Simulation summary

Sn₂RhNiSr (P4/nmm) by DFT-r2SCAN → average Bader volume of Sr 18.6 Å^3, average Bader volume of Ni 18.4 Å^3, average Bader volume of Rh 22.1 Å^3, average Bader volume of Sn 23.6 Å^3
Ir₃Ni₃Mn₂ (Pmmm) by DFT-r2SCAN → average Bader volume of Mn 9.3 Å^3, average Bader volume of Ni 10.7 Å^3, average Bader volume of Ir 16.6 Å^3
Au4InGaBi2 (P2/m) by DFT-r2SCAN → average Bader volume of Au 24.8 Å^3, average Bader volume of In 18.3 Å^3, average Bader volume of Ga 14.4 Å^3, average Bader volume of Bi 25.4 Å^3
ZnWTi₂ (P4/mmm) by DFT-r2SCAN → average Bader volume of Ti 10.8 Å^3, average Bader volume of W 22.6 Å^3, average Bader volume of Zn 18.8 Å^3
Sr(HSeO3)2 (P-1) by r2SCAN+rVV10 → average Bader volume of Sr 16.6 Å^3, average Bader volume of H 1.6 Å^3, average Bader volume of Se 16.6 Å^3, average Bader volume of O 15.7 Å^3
LaPdPtGa (P-6m2) by DFT-r2SCAN → average Bader volume of La 21.5 Å^3, average Bader volume of Pd 20.8 Å^3, average Bader volume of Pt 24.2 Å^3, average Bader volume of Ga 16.0 Å^3
YCeK₂Te₄ (P2/m) by r2SCAN+rVV10 → average Bader volume of K 22.4 Å^3, average Bader volume of Ce 22.8 Å^3, average Bader volume of Y 16.9 Å^3, average Bader volume of Te 51.6 Å^3
Ca2MgPd2 (P4/mbm) by DFT-r2SCAN → average Bader volume of Ca 14.3 Å^3, average Bader volume of Mg 14.3 Å^3, average Bader volume of Pd 35.4 Å^3
Al₅Ag₆Mg (Cmmm) by DFT-r2SCAN → average Bader volume of Mg 5.8 Å^3, average Bader volume of Ag 21.1 Å^3, average Bader volume of Al 13.3 Å^3
Ni₅Co (Amm2) by DFT-r2SCAN → average Bader volume of Co 10.3 Å^3, average Bader volume of Ni 10.6 Å^3
In₂Pd₃Y (Pnma) by DFT-r2SCAN → average Bader volume of Y 15.4 Å^3, average Bader volume of Pd 20.6 Å^3, average Bader volume of In 18.7 Å^3
Ba₆Se₅S (C2/m) by r2SCAN+rVV10 → average Bader volume of Ba 28.4 Å^3, average Bader volume of Se 43.3 Å^3, average Bader volume of S 39.2 Å^3